Computed values

| Compound | Symmetry | Method | Result |
|---|---|---|---|
| tetragonal Nb1 W4 | I4/mmm, tetragonal | DFT (r2SCAN) | conventional cell volume (10 atoms) 162.6 Å³; volume per atom 16.26 Å³ |
| K2CoI4 | P-421c | DFT (r2SCAN) | unit cell volume 675.6 Å³; number of formula units Z 2; volume per atom 48.26 Å³ |
| trigonal Bi2 O6 Sr1 | P-31m, trigonal | DFT (PBEsol) | unit cell volume 144.2 Å³; number of formula units Z 1 |
| tetragonal Ge1 Pb1 Te4 | I422, tetragonal | hybrid DFT (HSE06) | cell volume V (Z = 2) 369.0 Å³ |
| orthorhombic Bi2 Ca2 Zn1 | Ibam, orthorhombic | r²SCAN+rVV10 | volume of the unit cell (Z = 4) 589.2 Å³; volume per atom 29.46 Å³ |
| orthorhombic Co1 Ti1 | Pnma, orthorhombic | MACE-MPA-0 (machine-learned potential) | unit cell volume (Z = 4) 106.7 Å³; volume per atom 13.34 Å³ |
| monoclinic Ge1 O6 Ru1 Ti1 | P2_1/c, monoclinic | DFT (r2SCAN) | unit cell volume (36 atoms) 364.7 Å³ |
| rhombohedral C6 Ni2 O15 Rb2 | R-3c, rhombohedral | r²SCAN+U | unit cell volume (hexagonal axes) 2058 Å³; number of atoms in the cell 150 |
| tetragonal Ni1 Zn4 Zr5 | P4/mmm, tetragonal | DFT (PBEsol) | unit cell volume (10 atoms) 174.4 Å³ |
| Mn16PbGe | C2/m | HSEsol | cell volume 390.3 Å³; number of formula units Z 2 |
| Nb3Rh3Pd2 | Immm | DFT (r2SCAN) | volume of the conventional unit cell 245.6 Å³; number of atoms in the cell 16 |
| triclinic La2 Mg1 O12 Sr2 Ti3 | P1, triclinic | hybrid DFT (HSE06) | unit cell volume (Z = 1) 239.8 Å³; volume per atom 11.99 Å³ |